Calculated properties

Formula & Symmetry & Case & Method & Result \\
\hline
zinc titanium nitride & No. 122 & C atom occupying a N lattice site (CN), 1-in-16 replacement & HSE06 & calculated largest energy gap near the Fermi level 1.290 eV; calculated energy of the lowest unoccupied state relative to the highest occupied state 1.290 eV; net spin magnetization integrated over the cell 1 Bohr magnetons; maximum spin magnetic moment on a single atom 0.426 Bohr magnetons \\
niobium oxytrifluoride & No. 113 & - & r2SCAN+rVV10 shifted to the HSE06 gap & E_onset (direct absorption, α = 1/μm) 5.76 eV; calculated absorption edge offset above E_g 0.23 eV; E_onset (direct absorption, α = 10/μm) 5.81 eV; direct-transition absorption coefficient α(589 nm) 0.00 per μm; theoretical maximum power conversion efficiency of a 0.5 μm thick solar cell from direct absorption 0.0 % \\
Cl2F4HfK2 & No. 12 & - & r2SCAN & ΔE_f -3.21 eV/atom \\
Nb-W-Mo compound Nb3W3Mo2 & No. 71 & (010) slab, 9.0 Å thick film & PBEsol & workfunction 4.63 eV \\
HgPbSeTe & No. 156 & - & r2SCAN & ΔE_f -0.27 eV/atom \\
Ag3C3N3STe2 & No. 8 & - & DD-r2SCANH & calculated bandgap energy 3.98 eV \\
Mn-Cu-Au compound MnCu3Au4 & No. 51 & - & r2SCAN+SOC & magnetic hardness parameter 2.25; upper limit of the energy product 36 kJ/m³; spin magnetization 0.42 T \\
Heusler Cu2GaSc & No. 225 & - & r2SCAN & imaginary part of the interband dielectric function at 0.5 eV 18; imaginary part of the interband dielectric function at 0.75 eV 13; imaginary part of the interband dielectric function at 1 eV 11; imaginary part of the interband dielectric function at 1.25 eV 22; imaginary part of the interband dielectric function at 1.5 eV 24; imaginary part of the interband dielectric function at 2 eV 16 \\